Computed values

Compound	Symmetry	Functional	Result
TaMo3	Fm-3m	PBEsol	volume of the conventional unit cell 253.2 Å³; number of formula units Z 4
tetragonal Nb6MoCo	I4/mmm, no. 139	r2SCAN	volume of the conventional unit cell (Z = 2) 269.9 Å³
H8TiN2F6	P-3m1	vdW-DF2	volume of the conventional unit cell 148.1 Å³; number of atoms in the cell 17
monoclinic LiTlO	C2/m, no. 12	HSE06+D3	volume of the conventional unit cell (Z = 4) 194.7 Å³; volume per atom 16.23 Å³
monoclinic NiVO4	C2/m, no. 12	MACE-MPA-0 (machine-learned potential)	volume of the conventional unit cell 281.8 Å³; number of formula units Z 4; volume per atom 11.74 Å³
tetragonal Sc2Cu	I4/mmm, no. 139	r2SCAN	volume of the conventional unit cell (Z = 2) 120.3 Å³; volume per atom 20.05 Å³
MoN2	P-6m2	MS1	volume of the conventional unit cell 28.53 Å³; number of formula units Z 1
tetragonal Pb2CdSeTe2	I4mm, no. 107	r2SCAN	volume of the conventional unit cell (Z = 2) 370.9 Å³
cubic Cs2HgSe	Fm-3m, no. 225	r2SCAN+rVV10	volume of the conventional unit cell 613.9 Å³; number of atoms in the cell 16
CrFeCo4Ge2	R-3m	PBEsol	volume of the conventional unit cell (hexagonal axes, 24 atoms) 272.3 Å³; volume per atom 11.35 Å³
triclinic In2AlAsP2	P1, no. 1	r2SCAN+rVV10	volume of the conventional unit cell 439.2 Å³; number of formula units Z 3; volume per atom 24.40 Å³
cubic CaOsS3	Pm-3m, no. 221	MACE-MPA-0 (machine-learned potential)	volume of the conventional unit cell (Z = 1) 104.3 Å³; volume per atom 20.86 Å³